First-principles data

ZrPt2In (#221) was studied in DFT-r2SCAN, where its DOS near E_F (about ±0.4 eV) equals 0.404 states/eV per atom.
Within DFT-PBEsol, a Pb-on-Sb substitution (Pb_{Sb}) in Sr4SbTe3 (#221) (sublattice concentration 1/4) is found to have a DOS near E_F (about ±0.4 eV) of 0.444 states/eV per atom.
Ta2NiRh (#25) (1:1 superlattice) was studied in DFT-PBEsol, where its DOS near E_F (about ±0.4 eV) equals 0.951 states/eV per atom and its highest Γ-point phonon frequency of the simulation cell equals 211.5 cm^-1.
Within DFT-PBEsol, a Pd-on-Au substitution (Pd_{Au}) in Ca2AuAg (#225) (sublattice concentration 1/8) is found to have a DOS near E_F (about ±0.4 eV) of 0.601 states/eV per atom.
Mn2Co4Au2N (#139) was studied in OFR2, where its DOS near E_F (about ±0.4 eV) equals 0.673 states/eV per atom, its spin polarization near E_F equals -12.13 % and its maximum local spin moment equals 3.077 μ_B.
Within WC, Au substituting for Pt (site 1 of 4) in Pt7In3 (P-1) (1 in 21) is found to have a DOS near E_F (about ±0.4 eV) of 0.503 states/eV per atom.
Within DFT-PBEsol, FeIr3 (#123) ((001) in-plane biaxial strain of +2.25%, no out-of-plane cell relaxation) is found to have a DOS near E_F (about ±0.4 eV) of 1.118 states/eV per atom, a highest Γ-point phonon frequency of the simulation cell of 213.8 cm^-1, a maximum local spin moment of 2.581 μ_B, an E_strain of 28.42 meV per atom and an average in-plane stress (tensile positive) of 14.17 GPa.
BaCu2O3 (P2/m) was studied in OFR2, where its DOS near E_F (about ±0.4 eV) equals 0.299 states/eV per atom.
Within SCAN+rVV10, a Sn-on-Ta substitution (Sn_{Ta}) in D022 TaPd3 (11.1% Sn doping) is found to have a DOS near E_F (about ±0.4 eV) of 0.362 states/eV per atom.
Within DFT (LDA), ZrGa2Al3 (#15) is found to have a DOS near E_F (about ±0.4 eV) of 0.360 states/eV per atom.
Al3Sb2As (Cmcm) (+2.4% uniaxial strain along [001]) was studied in DFT-r2SCAN, where its DOS near E_F (about ±0.4 eV) equals 0.321 states/eV per atom, its E_strain equals 3.668 meV per atom and its σ (uniaxial, tension positive) equals 2.165 GPa.
ordered Pt3Si0.5Ge1.5 (#12) was studied in DFT-PBEsol, where its DOS near E_F (about ±0.4 eV) equals 0.356 states/eV per atom, its Voigt–Reuss–Hill shear modulus equals 57.92 GPa, its Young's modulus E in the Hill approximation equals 158.4 GPa, its highest Γ-point phonon frequency of the simulation cell equals 269.9 cm^-1, its Pt3Ge2–Pt3Si2 mixing energy (Cmcm endmembers as reference) equals 7.041 meV per atom and its ν_H equals 0.368.
A Si-on-Co substitution (Si_{Co}) in Ta2Co (#140) (sublattice concentration 1/8) was studied in DFT-r2SCAN, where its DOS near E_F (about ±0.4 eV) equals 0.878 states/eV per atom.
Within rev-vdW-DF2, tantalum disulfide (TaS2) (#166) is found to have a DOS near E_F (about ±0.4 eV) of 0.460 states/eV per atom.
ScTiPbN (P-3m1) (P-3m1 order with 17% unlike pairs) was studied in TM, where its DOS near E_F (about ±0.4 eV) equals 0.520 states/eV per atom.
Within BLYP, parkerite-type Pd3Bi2Se2 (+1.5% [001] uniaxial strain) is found to have a DOS near E_F (about ±0.4 eV) of 0.337 states/eV per atom.
Within vdW-DF, WSiO4 (Pmmm) (Pmm2 order with 50% unlike pairs) is found to have a DOS near E_F (about ±0.4 eV) of 0.347 states/eV per atom.
Zr3CuAuIn (#123) (1:1 superlattice) was studied in AM05, where its DOS near E_F (about ±0.4 eV) equals 0.936 states/eV per atom.
A vanadium-on-Mn substitution in LaYMn4Si4 (#123) (sublattice concentration 1/12) was studied in DFT-r2SCAN (remark: doubtful: the cells may be in different spin or electronic states, so their differences needn't come from the stated change), where its DOS near E_F (about ±0.4 eV) equals 0.550 states/eV per atom, its spin polarization near E_F equals -32.97 %, its net spin magnetisation per cell equals 36.45 μ_B and its maximum local spin moment equals 3.647 μ_B.
When CrPt3 (Pm-3m) is measured, the ordered moment is 2.22 μB (for Cr, 300 K, ordered alloy). CrPt3 (#139) (antiferromagnetic order between adjacent (100) planes) was studied in DFT-r2SCAN, where its DOS near E_F (about ±0.4 eV) equals 1.003 states/eV per atom and its maximum local spin moment equals 3.158 μ_B.
Within DFT (LDA), Nb2Cd3Ir3 (#166) (1:1 superlattice) is found to have a DOS near E_F (about ±0.4 eV) of 0.752 states/eV per atom.
Within r²SCAN-L, NiAl7 (Fm-3m) is found to have a DOS near E_F (about ±0.4 eV) of 0.419 states/eV per atom.
Within HISS, neutral H at an interstitial site (H_{i}) in La2AlGe2 (#127) (supercell of 30 atoms) is found to have a DOS near E_F (about ±0.4 eV) of 0.380 states/eV per atom.
Within DFT-HSE06, MgIr2O6 (#136) is found to have a DOS near E_F (about ±0.4 eV) of 0.237 states/eV per atom.